Computed values

At the WC level, orthorhombic GaAlIn2PAs3 (Pmm2, orthorhombic) (remark: doubtful: it includes the strain energy of another functional's geometry) shows a ΔH_mix relative to GaAl3PAs3 (Pmm2) and GaIn3PAs3 (Pmm2) of 9.395 meV per atom.